First-principles data

AgCo2Ti2 [Immm, #71]
functional: EAM (force field)
remark: doubtful: it relaxed to a cell whose proportions differ from the given one's by over 8%; without LO-TO splitting
highest-frequency Γ mode without LO–TO splitting: 334 cm^-1

NiYB2 [Amm2, #38], at p = 6 GPa
functional: HSE06
remark: without LO-TO splitting
highest-frequency Γ mode without LO–TO splitting: 1072 cm^-1

FeB [Pnma], on the lattice of VB
functional: PET-OMat-S (machine-learned potential)
remark: without LO-TO splitting
highest-frequency Γ mode without LO–TO splitting: 721 cm^-1

Ba4BiPO [I4mm]
functional: r²SCAN+rVV10
remark: without LO-TO splitting
highest-frequency Γ mode without LO–TO splitting: 280 cm^-1

EuInAlGe2 [P3m1]
functional: PET-OMat-S (machine-learned potential)
remark: without LO-TO splitting
highest-frequency Γ mode without LO–TO splitting: 237 cm^-1

CdZnHgMgTe4 [Cm, #8]
functional: PBEsol
remark: without LO-TO splitting
highest-frequency Γ mode without LO–TO splitting: 256 cm^-1

AlBa4SbO8 [Cmmm, #65]
functional: r²SCAN
remark: without LO-TO splitting
highest-frequency Γ mode without LO–TO splitting: 687 cm^-1

Ga2B3As3Sb2 [Imm2, #44]
functional: PET-OMat-S (machine-learned potential)
remark: without LO-TO splitting
highest-frequency Γ mode without LO–TO splitting: 580 cm^-1

GeSi6C [P3m1, #156], under biaxial strain of +0.5% in the (0001) plane
functional: HSE06
remark: without LO-TO splitting
highest-frequency Γ mode without LO–TO splitting: 661 cm^-1

SbAsN6 [R3, #146]
functional: r²SCAN
remark: without LO-TO splitting
highest-frequency Γ mode without LO–TO splitting: 891 cm^-1

TiNbAu [P4/nmm], +2.4% uniaxial strain along [100], other dimensions held
functional: PBEsol
remark: without LO-TO splitting
highest-frequency Γ mode without LO–TO splitting: 239 cm^-1

Mo2PbTl2O8 [R-3m, #166]
functional: r²SCAN
remark: has imaginary modes; without LO-TO splitting
highest-frequency Γ mode without LO–TO splitting: 923 cm^-1